Within r²SCAN, AgGaSnSiP4 (I-4) is found to have a unit cell volume (Z = 2) of 341.3 Å³.
Within revTPSS, Pd₂Al (Pnma) is found to have a unit cell volume (Z = 4) of 169.9 Å³.
Mn₆BP (C2) was studied in r²SCAN, where its unit cell volume equals 371.2 Å³ and its number of atoms in the cell equals 32.
Pd₁₀ZnCuBi₂ (I4/mmm) was studied in PBEsol, where its unit cell volume equals 464.3 Å³ and its number of atoms in the cell equals 28.
YbCo₂Ge₂ (I4/mmm) was studied in r²SCAN, where its unit cell volume (Z = 2) equals 154.9 Å³.
Within r²SCAN, YAuSn (P63mc) is found to have a unit cell volume of 141.3 Å³ and a number of atoms in the cell of 6.
Within r²SCAN, PbCd₃SSe₃ (P3m1) is found to have a unit cell volume of 242.1 Å³ and a number of atoms in the cell of 8.
Within r²SCAN, Y3Rh2Si3 (Cmcm) is found to have a unit cell volume of 611.8 Å³ and a number of formula units Z of 4.